DFT results

Crystal  Symmetry  Case  observed  Theory  Remark  Result
TiZnY₂O₆  P2₁/c  electrons  -  HSE06 with spin–orbit coupling  -  thermopower at 600 K for a doping level of 1e+18 cm⁻³ -684 μV K⁻¹; thermopower at 600 K for a doping level of 1e+19 cm⁻³ -487 μV K⁻¹; thermopower at 600 K for a doping level of 1e+20 cm⁻³ -294 μV K⁻¹; thermopower at 600 K for a doping level of 1e+21 cm⁻³ -133 μV K⁻¹
AgPd₂Y₃  P4/mmm  -  -  r2SCAN  -  absorption cross section per unit volume of a small sphere in water from 400 to 700 nm 34 μm²/μm³; absorption cross section per unit volume of a small sphere in water from 700 to 1350 nm 7.8 μm²/μm³
strontium yttrium oxide (SrY₂O₄)  Fd3̄m  vanadium incorporated on the Y sublattice  -  r2SCAN with HSE06 band edges  -  number of unpaired electrons per defect of charge +2 0.00; number of unpaired electrons per defect of charge +1 1; number of unpaired electrons per defect of charge 0 2; number of unpaired electrons per defect of charge -1 3
La₄As₃Se  P2/c  -  -  r2SCAN+rVV10  -  minimum La–As interatomic distance 3.03 angstrom; minimum La–Se interatomic distance 3.11 angstrom
Al₂PtBa  R3̄m  -  -  r2SCAN  -  Vzz(Ba) -10.1 ×10²¹ V/m²; EFG asymmetry parameter η at the Ba site 0.00; Ba NQCC (absolute value) 57.8 MHz; highest NQR transition frequency for Ba 28.9 MHz; Vzz(Al) 3.93 ×10²¹ V/m²; EFG asymmetry parameter η at the Al site 0.00
Cu2HfS3  P21/m  -  -  r2SCAN with spin–orbit coupling  The undoped crystal's own electrons and holes change the coefficient by 10 μV/K or more up to 10¹⁸ per cm³ at 600 K and up to 10¹⁹ at 900 K, and the second set's often at heavier doping and lower temperature too. Those values hang on the gap, and on giving electrons and holes the same relaxation time. r2SCAN usually makes a gap too narrow  intrinsic thermopower at 600 K 51 μV K⁻¹
VCdNaO₄  Cmcm  electrons  -  r2SCAN with spin–orbit coupling  -  thermopower at 600 K for a doping level of 1e+18 cm⁻³ -814 μV K⁻¹; thermopower at 600 K for a doping level of 1e+19 cm⁻³ -616 μV K⁻¹; thermopower at 600 K for a doping level of 1e+20 cm⁻³ -419 μV K⁻¹; thermopower at 600 K for a doping level of 1e+21 cm⁻³ -230 μV K⁻¹
InZn₄Y₅  P4/mmm  -  -  r2SCAN  -  shear modulus 38.7 GPa; Young's modulus 96.9 GPa; Poisson's ratio σ 0.25; density ρ 5.83 g/cm^3; bulk modulus B 65.2 GPa; universal anisotropy factor AU 0.69
Ga₇CuSr₂  P4̄m2  -  -  r2SCAN  -  net magnetization 0.0 μB per atom
dinickel silicide (001) (Pnma)/aluminum antimonide (110) (F4̄3m) junction  -  -  -  r2SCAN+rVV10  this method failed a lab check: work of separation  work of interfacial separation 2.14 J m⁻²
Ta₂Se₅  C2/c  -  -  HSE06  -  volume per atom 25 Å³ per atom
Y3NpS4  R-3m  -  -  r2SCAN  -  E_f -2.2 eV/atom
bismuth arsenate (BiAsO₄)  Pbcn  -  BiAsO4 (phase not stated): formation enthalpy -795.21 kJ/mol (298.15 K)  HSE06  -  E_f -1.3 eV/atom
Bi₃Mg₄Rb  P4/mmm  -  -  r2SCAN  -  net magnetization 0.0 μB per atom
Ga₂AsP (112) (P4̄m2) [zincblende (110)]/zinc telluride (110) (F4̄3m) junction  -  -  -  r2SCAN+rVV10  -  work of interfacial separation 0.36 J m⁻²; smallest cross-interface atomic separation 2.34 angstrom; interfacial dipole shift 0.07 eV
Ti₅P₃  P6₃/mcm  -  -  r2SCAN  -  magnetization 0.10 T; spin polarisation at the Fermi level 22 %